First-principles data

We ran DFT-r2SCAN on Au3P11 (space group Cm, no. 8) and found that its vibrational free energy at 50 K is 47 meV atom⁻¹, its vibrational free energy at 100 K is 43 meV atom⁻¹, its vibrational free energy at 200 K is 27 meV atom⁻¹, its vibrational free energy at 298 K is 1 meV atom⁻¹, its vibrational free energy at 600 K is -115 meV atom⁻¹ and its vibrational free energy at 1000 K is -328 meV atom⁻¹.
We ran DFT-r2SCAN on NiFe2Se4 (space group C2/m) and found that its magnetisation μ_0M is 0.39 T and its spin polarization at the Fermi level is 31 %.
We ran DFT-r2SCAN on Li2TaO3 (space group Immm, no. 71) and found that its u_rms(Li) along a at 298 K is 0.112 Å, its square root of the b-axis mean-square displacement of Li at 298 K is 0.092 Å, its √⟨u_c²⟩ of Li at 298 K is 0.114 Å, its u_rms(Ta) along a at 298 K is 0.083 Å, its square root of the b-axis mean-square displacement of Ta at 298 K is 0.048 Å and its √⟨u_c²⟩ of Ta at 298 K is 0.055 Å.
We ran DFT-r2SCAN on Cs2In2(Te4O10)(TeO3)2 (space group P-1, no. 2) and found that its ΔE(VB1–VB2) is 0.00 eV.
When HgSiS (space group P3m1, no. 156) is calculated with rev-vdW-DF2, the Voigt–Reuss–Hill shear modulus is 8.51 GPa, the VRH Young's modulus is 22.82 GPa, the C11 is 72.62 GPa, the C12 is 15.70 GPa and the C13 is 8.33 GPa.
When B on Si's site in dehydroxylated pyrophyllite (Al2Si4O11) (space group P-1) (site 2i at 0.23 0.51 0.7, in the growth that favours it most) is calculated with r2SCAN+rVV10 with HSE06 band edges (remark: further charges may be stable), the formation energy with the Fermi level at midgap is 0.20 eV.
When Rb3InS3 (space group C2/m, no. 12) is calculated with r2SCAN+rVV10, the high-frequency edge of the phonon DOS is 359 1/cm, the maximum ω_LO(Γ) is 359 1/cm, the phonon band center is 132 1/cm, the Debye temperature Θ_D based on the mean phonon frequency ⟨ω⟩ is 253 K, the largest phonon band gap is 62 1/cm and the ZPVE is 24.5 meV atom⁻¹.
When CsRb2NpF8 (space group I-4m2, no. 119) is calculated with r2SCAN+U, the Np magnetic moment is 1.80 μB.